{"formula": "CaIn2I2Br2", "sg": "C2/m", "xc": "r2SCAN+rVV10 shifted to the HSE06 gap", "direct absorption onset at α = 1 μm⁻¹ [eV]": 3.52, "theoretical E_onset − E_g [eV]": 0.31, "direct absorption onset at α = 10 μm⁻¹ [eV]": 3.70, "direct contribution to the absorption coefficient at 589 nm [per μm]": 0.00, "limiting efficiency of a 0.5-micrometre-thick solar cell based on the direct absorption spectrum [%]": 1.1}
{"formula": "Ba2CoTeO6", "sg": "Fm-3m", "xc": "r2SCAN+U", "centroid of the Ba-projected phonon DOS [cm-1]": 116, "centroid of the Co-projected phonon DOS [cm-1]": 182, "centroid of the Te-projected phonon DOS [cm-1]": 259, "centroid of the O-projected phonon DOS [cm-1]": 391}
{"formula": "C32H24N6O2", "sg": "P-1", "xc": "r2SCAN+rVV10", "2p-projected electron count per C site in the occupied bands": 2.8, "DOS-weighted average of E − E_VBM over occupied C 2p states [eV]": -4.83, "1s-projected electron count per H site in the occupied bands": 0.7, "DOS-weighted average of E − E_VBM over occupied H 1s states [eV]": -5.68, "2p-projected electron count per O site in the occupied bands": 4.4, "DOS-weighted average of E − E_VBM over occupied O 2p states [eV]": -4.75}
{"formula": "intermetallic NiHg", "sg": "Pm-3m", "xc": "r2SCAN meta-GGA", "first-neighbor distance r(Ni–Hg) [Å]": 2.69}
{"formula": "hexagonal Ga2S3", "sg": "P6_1", "case": "n-type conduction", "xc": "r2SCAN+SOC", "thermoelectric power (TEP) at 600 K with doping of 1e+18 per cubic centimetre [μV/K]": -433, "thermoelectric power (TEP) at 600 K with doping of 1e+19 per cubic centimetre [μV/K]": -242, "thermoelectric power (TEP) at 600 K with doping of 1e+20 per cubic centimetre [μV/K]": -107, "thermoelectric power (TEP) at 600 K with doping of 1e+21 per cubic centimetre [μV/K]": -74}
{"formula": "CrTi2O5", "sg": "P-1", "case": "(010) surface, ending in Cr2O2 over O, from the bulk band edges", "xc": "r2SCAN+U", "valence band maximum below the vacuum level [eV]": 3.97}
{"formula": "strontium magnesium niobium oxide (Sr2MgNbO6)", "sg": "Fm-3m", "xc": "r2SCAN meta-GGA", "interband imaginary permittivity ε″ at 0.5 eV": 7.0, "interband imaginary permittivity ε″ at 0.75 eV": 4.0, "interband imaginary permittivity ε″ at 1 eV": 1.2, "interband imaginary permittivity ε″ at 1.25 eV": 0.48, "interband imaginary permittivity ε″ at 1.5 eV": 0.44, "interband imaginary permittivity ε″ at 2 eV": 0.09}
{"formula": "ordered Hf0.5Zr0.5O2", "sg": "Pc", "case": "La–Si defect pair (La_Zr–Si_Hf), alloy with ordered site occupancy", "xc": "PBE0", "acceptor ionization energy (0/1-) [eV]": 1.32}
{"formula": "Hf8C3N2", "sg": "C2/m", "xc": "r2SCAN meta-GGA", "bulk modulus B_0 [GPa]": 183}
{"formula": "B3 BeS", "case": "ε_biax = +1.5% in the (110) plane", "xc": "DFT (PBEsol)", "volume [Å^3/atom]": 14.5}
{"formula": "intermetallic Pt3Cd(021)", "sg": "Cmmm", "case": "top layer Pt3Cd, then Pt3Cd", "xc": "r2SCAN meta-GGA", "change in distance of the outermost Pt atoms from the slab midplane on relaxation [Å]": -0.09, "change in distance of the outermost Cd atoms from the slab midplane on relaxation [Å]": 0.42}
{"formula": "bixbyite In2O3", "case": "diffusion of interstitial Zn, 2+ charge state", "xc": "r2SCAN meta-GGA", "E_mig for 3D diffusion [eV]": 0.45}